Calculated properties

formula	space group	system	functional	electronic heat capacity coefficient γ [mJ/(mol K²)]	lab value
IrCo3Ni2	P3m1	(11-20) surface, 3.8 Å film	PBEsol+DMFT	168.66	-
Ti2Ag3	Cmcm	-	PBEsol+DMFT	27.355	-
NiGe	P213	-	PBEsol+DMFT	1.108	-
RhAsTe	Pmn21	-	PBEsol+DMFT	0.795	-
(110) Zr3Ti2Ag surface	P4/mmm	8.7 Å thick	PBEsol+DMFT	30.084	-
YRh2Sn	I4/mmm	-	PBEsol+DMFT	3.864	-
2H-niobium disulfide (NbS2)	P63/mmc	-	PBEsol+DMFT	7.791	Sommerfeld coefficient = 18 mJ/(mol K²) (2H, approximate value)
Co2Ir2Rh	P4/m	1 + 1 superlattice	PBEsol+DMFT	41.615	-
V3FeMn2Ge2N2	Fmm2	-	PBEsol+DMFT	60.89	-
LaCoSn6	P4/mmm	-	PBEsol+DMFT	18.696	-
La2PdGa	P4/mmm	-	PBEsol+DMFT	5.944	-
TiSeTe	P3m1	at the lattice parameters of MnSeTe	PBEsol+DMFT	2.817	-
Co2NiAg3	P3m1	+1% biaxial strain in the (0001) plane	PBEsol+DMFT	138.54	-
MnCo6Pt	Pmm2	-	PBEsol+DMFT	98.40	-
MnP-type palladium monosilicide (PdSi)	Pnma	-	PBEsol+DMFT	1.096	-
MoMnFeZn	F-43m	-	PBEsol+DMFT	32.060	-
cubic perovskite BaRuO3	Pm-3m	-	PBEsol+DMFT	37.375	-
Zr2NiSi2	Immm	-	PBEsol+DMFT	8.985	-
Zr3VP4	P3m1	-	PBEsol+DMFT	15.088	-
Co6SiSb	P4/mmm	-	PBEsol+DMFT	62.320	-
B2 CoAl	Pm-3m	+1.5% shear strain between [001] and [110]	PBEsol+DMFT	2.138	-
NiBiNO	P4/nmm	at 3 GPa	PBEsol+DMFT	2.092	-
β-Nb2C	P-31m	at 9 GPa	PBEsol+DMFT	2.580	Nb2C (orthorhombic) at ambient pressure: Sommerfeld coefficient = 0.84 mJ/(mol K²) (low-temperature specific heat)
Ti5In2Bi	I4/mmm	-	PBEsol+DMFT	21.864	-
ordered Hf0.75Ti0.25Fe2	R3m	+1.5% (10-10) biaxial strain	PBEsol+DMFT	27.570	-
Nb3WMo8	Immm	(001) surface, 9.5 Å film	PBEsol+DMFT	41.24	-
Nb6AlSnC2	Fm-3m	-	PBEsol+DMFT	47.03	-
Ti2InGe	P4/mmm	-	PBEsol+DMFT	5.804	-
RhPtNiGa	F-43m	+0.75% (110) biaxial strain	PBEsol+DMFT	30.880	-
Sc4PdPt3	R-3m	on the lattice of Sc4PdNi3	PBEsol+DMFT	11.944	-
tetragonal bilayer strontium ruthenate (Sr3Ru2O7)	-	+1% (110) biaxial strain	PBEsol+DMFT	56.24	unstrained Sr3Ru2O7 (Ccce): Sommerfeld coefficient = 220 mJ/(mol K²) (specific heat)
CoNi5	P2/m	(001) surface, 18.0 Å film	PBEsol+DMFT	144.78	-